Q: What does r2SCAN give for the Gd-Cu-Pb compound GdCuPb (P6_3/mmc, no. 194)?
A: The volume of the conventional unit cell (6 atoms) is 138.1 Å³.

Q: What does r2SCAN give for Mg2Ti5N7 (magnesium titanium nitride) (C2/m, no. 12)?
A: The volume of the conventional unit cell is 267.1 Å³, the number of atoms in the cell is 28 and the volume per atom is 9.540 Å³.

Q: What does optB88-vdW give for Sn2SeTe (R-3m)?
A: The volume of the conventional unit cell (hexagonal axes) is 362.9 Å³ and the number of formula units Z is 3.

Q: What does HSEsol give for defect chalcopyrite cadmium thioaluminate (I-4, no. 82)?
A: The volume of the conventional unit cell is 309.7 Å³ and the number of formula units Z is 2.

Task: estimate the BLYP result for TaP (tantalum phosphide) (P-6m2, no. 187).
Answer: volume of the conventional unit cell 33.37 Å³, number of atoms in the cell 2 and volume per atom 16.68 Å³

Task: estimate the optB88-vdW result for 2H-LiTaSe2 (P6_3/mmc, no. 194).
Answer: volume of the conventional unit cell (Z = 2) 146.8 Å³

Task: estimate the r2SCAN result for the Rh-In compound RhIn2 (P4/mmm, no. 123).
Answer: volume of the conventional unit cell (3 atoms) 63.30 Å³

Q: What does r2SCAN give for Mg3Co3Si8 (magnesium cobalt silicide) (F-43m, no. 216)?
A: The volume of the conventional unit cell (112 atoms) is 1608 Å³.